monoclinic ordered Zr<sub>0.5</sub>Ti<sub>0.5</sub>O<sub>2</sub> [P2/c] by r2SCAN+U -> magnetization M 0.00 Bohr magnetons per atom
rhombohedral Bi<sub>6</sub>GeSe<sub>10</sub> [R-3m] by r2SCAN+rVV10 -> C<sub>11</sub> 88.5 GPa, C<sub>12</sub> 24.5 GPa, C<sub>13</sub> 20.5 GPa, C<sub>33</sub> 38.9 GPa, C<sub>44</sub> 20.0 GPa, C<sub>14</sub> -9.9 GPa
rhombohedral MgHgSeS [R3m], electrons by r2SCAN + spin-orbit coupling (remark: The undoped crystal's own electrons and holes change the coefficient by 10 μV/K or more up to 10¹⁸ per cm³ at 900 K, and the second set's often at heavier doping and lower temperature too. Those values hang on the gap, and on giving electrons and holes the same relaxation time. r2SCAN usually makes a gap too narrow. HSE06 gives these bands a gap of 1.12 eV) -> Seebeck coefficient at 300 K and a carrier concentration of 1e+18 cm⁻³ -218 μV/K, Seebeck coefficient at 300 K and a carrier concentration of 1e+19 cm⁻³ -75 μV/K, Seebeck coefficient at 300 K and a carrier concentration of 1e+20 cm⁻³ -23 μV/K
tetragonal ScGa<sub>2</sub>Al<sub>3</sub> [P-4m2] by HSE06 (remark: without LO-TO splitting) -> highest-frequency Γ mode without LO–TO splitting 324 cm^-1
tetragonal Mg<sub>3</sub>Au<sub>2</sub> [I4/mmm] by r²SCAN -> interband ε<sub>2</sub> at 0.5 eV 73, interband ε<sub>2</sub> at 0.75 eV 56, interband ε<sub>2</sub> at 1 eV 31, interband ε<sub>2</sub> at 1.25 eV 29, interband ε<sub>2</sub> at 1.5 eV 22, interband ε<sub>2</sub> at 2 eV 14
tetragonal BeHg<sub>2</sub>Zn<sub>2</sub>Se<sub>5</sub> [I-4m2], +1.2% uniaxial strain parallel to [100] by PET-OMAD-S+D3(BJ) (machine-learned potential) (remark: without LO-TO splitting) -> highest-frequency Γ mode without LO–TO splitting 481 cm^-1
BaIrGe [P4/nmm], -1.5% biaxial strain in the (001) plane by r²SCAN -> lowest optical-branch frequency at the BZ center (negative for an imaginary mode) 63.80 cm^-1
rhombohedral Na<sub>3</sub>Pm<sub>3</sub>HfS<sub>8</sub> [R-3m] by HSE06 (remark: 4f levels left out) -> calculated direct band gap 2.73 eV, calculated E<sub>g</sub>^SOC 2.67 eV, calculated smallest same-k valence-to-conduction gap with SOC 2.67 eV